Simulation summary

r2SCAN run on Fe2VSi (Fm-3m, #225) finished: real dielectric function ε_1(633 nm) = 17, optical dielectric constant (imaginary part, 633 nm) = 28
r2SCAN run on CaPd2In (P63/mmc, #194) finished: real dielectric function ε_1(633 nm) = -4.5, optical dielectric constant (imaginary part, 633 nm) = 7.5
r2SCAN run on Ti2NbBi (P4/mmm, #123) finished: real dielectric function ε_1(633 nm) = 6.2, optical dielectric constant (imaginary part, 633 nm) = 25
r2SCAN+rVV10 run on La6P5Se (C2/m, #12) finished: real dielectric function ε_1(633 nm) = 9.0, optical dielectric constant (imaginary part, 633 nm) = 6.8
r2SCAN+rVV10 run on LaTe2 (Pma2, #28) finished: real dielectric function ε_1(633 nm) = 5.4, optical dielectric constant (imaginary part, 633 nm) = 5.9
r2SCAN run on CoIr3 (I4/mmm, #139) finished: real dielectric function ε_1(633 nm) = -12, optical dielectric constant (imaginary part, 633 nm) = 47
r2SCAN run on Ta5Fe4Ru (P4/mmm, #123) finished: real dielectric function ε_1(633 nm) = 6.8, optical dielectric constant (imaginary part, 633 nm) = 24
r2SCAN run on Sc6Ga2Al (Immm, #71) finished: real dielectric function ε_1(633 nm) = -3.9, optical dielectric constant (imaginary part, 633 nm) = 17
r2SCAN+rVV10 run on Y6AuTe3Se2 (C2/m, #12) finished: real dielectric function ε_1(633 nm) = 0.65, optical dielectric constant (imaginary part, 633 nm) = 8.2
r2SCAN run on Ti4CoGe (P4/mcc, #124) finished: real dielectric function ε_1(633 nm) = 3.8, optical dielectric constant (imaginary part, 633 nm) = 20
r2SCAN run on LuAg4 (I4/m, #87) finished: real dielectric function ε_1(633 nm) = -9.0, optical dielectric constant (imaginary part, 633 nm) = 24
r2SCAN+rVV10 run on Ti2Se2S (R-3m, #166) finished: real dielectric function ε_1(633 nm) = 4.9, optical dielectric constant (imaginary part, 633 nm) = 11
r2SCAN run on TiOsSi (Ima2, #46) finished: real dielectric function ε_1(633 nm) = 16, optical dielectric constant (imaginary part, 633 nm) = 27
r2SCAN run on BaPd2Ge3 (Cmcm, #63) finished: real dielectric function ε_1(633 nm) = -3.9, optical dielectric constant (imaginary part, 633 nm) = 13
r2SCAN run on Hf2Ir5Pt (Pbam, #55) finished: real dielectric function ε_1(633 nm) = 4.2, optical dielectric constant (imaginary part, 633 nm) = 18
r2SCAN run on CuP2 (Pna21, #33) finished: real dielectric function ε_1(633 nm) = 0.43, optical dielectric constant (imaginary part, 633 nm) = 10
r2SCAN run on La3NiSn3Ge2 (P-62m) finished: real dielectric function ε_1(633 nm) = 0.69, optical dielectric constant (imaginary part, 633 nm) = 26
r2SCAN+rVV10 run on Ba3YSe4 (Cmmm, #65) finished: real dielectric function ε_1(633 nm) = 3.1, optical dielectric constant (imaginary part, 633 nm) = 0.27
r2SCAN run on RaMgSi (P4/nmm, #129) finished: real dielectric function ε_1(633 nm) = 13, optical dielectric constant (imaginary part, 633 nm) = 21
r2SCAN run on Sr2RhZn (Amm2, #38) finished: real dielectric function ε_1(633 nm) = -1.5, optical dielectric constant (imaginary part, 633 nm) = 13
r2SCAN run on Sc2Pt2Al (C2/c, #15) finished: real dielectric function ε_1(633 nm) = -1.5, optical dielectric constant (imaginary part, 633 nm) = 15
r2SCAN+rVV10 run on CsTl6Bi2 (P4/mmm) finished: real dielectric function ε_1(633 nm) = -4.2, optical dielectric constant (imaginary part, 633 nm) = 25
r2SCAN run on BaPd4In6 (P-6m2, #187) finished: real dielectric function ε_1(633 nm) = -13, optical dielectric constant (imaginary part, 633 nm) = 14
r2SCAN run on Th3Pt (Cmcm, #63) finished: real dielectric function ε_1(633 nm) = -18, optical dielectric constant (imaginary part, 633 nm) = 28
r2SCAN run on Ca2Pd4AlSi3 (P-4m2, #115) finished: real dielectric function ε_1(633 nm) = -11, optical dielectric constant (imaginary part, 633 nm) = 11
r2SCAN run on NdB4 (P4/mbm, #127) finished: real dielectric function ε_1(633 nm) = 1.2, optical dielectric constant (imaginary part, 633 nm) = 8.2
r2SCAN run on PbMo6Se8 Chevrel phase finished: real dielectric function ε_1(633 nm) = 16, optical dielectric constant (imaginary part, 633 nm) = 11
r2SCAN run on Sc5Ru6Al (Immm, #71) finished: real dielectric function ε_1(633 nm) = -1.0, optical dielectric constant (imaginary part, 633 nm) = 6.5
r2SCAN run on ordered CaMg0.5Zn1.5 (P63/mmc, #194) finished: real dielectric function ε_1(633 nm) = -18, optical dielectric constant (imaginary part, 633 nm) = 11
r2SCAN run on CaPtIn5 (P4/mmm, #123) finished: real dielectric function ε_1(633 nm) = -15, optical dielectric constant (imaginary part, 633 nm) = 26
r2SCAN run on MnNi4Zn3 (R-3m, #166) finished: real dielectric function ε_1(633 nm) = -4.7, optical dielectric constant (imaginary part, 633 nm) = 16
r2SCAN run on Ti2RuIr (Fm-3m, #225) finished: real dielectric function ε_1(633 nm) = 15, optical dielectric constant (imaginary part, 633 nm) = 27